formula; symmetry; method; result
SrGa2O4; P2_1; DFT-r2SCAN; cell volume (Z = 4) 404.9 Å³
Ge5Se4Te; Immm; PET-OMat-S (machine-learned potential); cell volume (20 atoms) 472.9 Å³
Cu3AuBe4; R3; DFT-r2SCAN; "unit-cell volume (hexagonal axes) 254.6 Å³; number of atoms in the cell 24"
B2 AgZn; -; revPBE+D3(BJ); "unit cell volume 29.79 Å³; number of atoms in the cell 2; volume per atom 14.90 Å³"
Li2CdSiS2Se2; Pm; SevenNet-l3i5 (machine-learned potential); "conventional cell volume 366.3 Å³; number of formula units Z 2; volume per atom 22.90 Å³"
Ba2Ir2GeSi; P4mm; r2SCAN+rVV10; "volume of the conventional unit cell 167.4 Å³; number of formula units Z 1"
MgRh4ZnGa2; P4/mmm; DFT-PBEsol; "volume of the conventional unit cell 107.8 Å³; number of formula units Z 1"
Pb2Lu17Ta5O42; C2; HSEsol; "unit-cell volume (132 atoms) 1662 Å³; volume per atom 12.59 Å³"
BSb; P63/mmc; DFT (LDA); "unit-cell volume 89.24 Å³; number of formula units Z 2; volume per atom 22.31 Å³"
Pb6S2Te3Se; Amm2; DFT-HSE06; unit cell volume (24 atoms) 755.6 Å³
Li7NpO6; R3; r2SCAN+U; "cell volume (hexagonal axes, Z = 3) 423.4 Å³; volume per atom 10.08 Å³"
Be8B2Cl5F17; Pm; DFT-r2SCAN; "unit-cell volume (Z = 1) 552.0 Å³; volume per atom 17.25 Å³"